Task: estimate the r2SCAN result for CaLa2S4 in I-42d.
Answer: vib. entropy (50 K) 21.0 J/(mol K), vib. entropy (100 K) 72.8 J/(mol K), vib. entropy (200 K) 164.5 J/(mol K), vib. entropy (298 K) 227.5 J/(mol K), vib. entropy (600 K) 345.1 J/(mol K) and vib. entropy (1000 K) 433.3 J/(mol K)

Q: What does r2SCAN give for Y3Ir2Zn in P4/mmm?
A: The convex hull distance ΔE_hull is 54 meV/atom, the cohesive energy (E_coh) is 5.41 eV atom⁻¹, the density of states at the Fermi energy is 0.52 per eV per atom, the γ_bare is 7.32 mJ/(mol K²), the theoretical density is 9.53 g cm⁻³ and the formation energy with SOC is -0.716 eV atom⁻¹.

Q: What does PBEsol give for TiRuIrGa in F-43m?
A: The lowest zone-centre optic mode frequency (negative when imaginary) is 196.3 cm⁻¹, the coefficient of linear expansion at 300 K averaged over the three principal axes is 7.054 10⁻⁶/K, the Grüneisen parameter at 300 K is 1.914, the Cp(300 K) is 93.56 J/(mol K) and the 298.15 K entropy is 116.16 J/(mol K).

Task: estimate the r2SCAN result for NdCrOSe2 in C2/m.
Answer: vib. entropy (50 K) 12.0 J/(mol K), vib. entropy (100 K) 45.0 J/(mol K), vib. entropy (200 K) 104.0 J/(mol K), vib. entropy (298 K) 146.5 J/(mol K), vib. entropy (600 K) 228.5 J/(mol K) and vib. entropy (1000 K) 291.5 J/(mol K)

Q: What does r2SCAN give for Ba4AgAuO in Cmcm?
A: The convex hull distance ΔE_hull is 51 meV/atom, the cohesive energy (E_coh) is 3.52 eV atom⁻¹, the density of states at the Fermi energy is 0.64 per eV per atom, the γ_bare is 10.57 mJ/(mol K²), the theoretical density is 5.91 g cm⁻³ and the formation energy with SOC is -1.055 eV atom⁻¹.

Task: estimate the r2SCAN result for Sr2Ga3Al5 in Ibam.
Answer: convex hull distance ΔE_hull 12 meV/atom, cohesive energy (E_coh) 3.39 eV atom⁻¹, density of states at the Fermi energy 0.21 per eV per atom, γ_bare 4.9 mJ/(mol K²) and theoretical density 4.03 g cm⁻³

Q: What does PBEsol+DMFT at 600 K with a fixed double counting give for VFeRuSi in F-43m (double counting: fixed, bands: pbesol, kelvin: 600)?
A: The relative DMFT spectral weight of the magnetic ions at the poorer gap edge (taken as 0 for no gap or a gap set by a wide band) is 0.00 % and the electronic heat capacity coefficient by DMFT is 25.6 mJ/(mol K²).

Task: estimate the r2SCAN result for Ce2NbReN6 in P2_1/c.
Answer: convex hull distance ΔE_hull 31 meV/atom, cohesive energy (E_coh) 6.24 eV atom⁻¹, density of states at the Fermi energy 0.53 per eV per atom, γ_bare 12.5 mJ/(mol K²), theoretical density 8.72 g cm⁻³ and formation energy with SOC -1.177 eV atom⁻¹

Q: What does PBEsol+DMFT give for Nb2AlSb3 in P-4m2?
A: The electronic specific heat coefficient is 3.312 mJ/(mol K²).

Task: estimate the r²SCAN+rVV10 result for MoO3-II in P2_1/m.
Answer: static bulk modulus 41 GPa, isobaric heat capacity at 300 K 72.8 J/(mol K) and specific heat capacity at 300 K 0.506 J/g·K
Experiment gives MoO3 (Pnma) a heat capacity of 73.64 J/(mol K) (298.15 K).

Q: What does r²SCAN+rVV10 give for amorphous 60.5HfO2–31.4SiO2–8.1Sc2O3 (mol%) (remark: a learned potential made the glass)?
A: The phonon entropy at 300 K is 2.19 k_B per atom and the ZPE is 78.6 meV/atom.

Q: What does PBEsol+DMFT give for YNiS3 in Pnma?
A: The electronic specific heat coefficient is 6.285 mJ/(mol K²).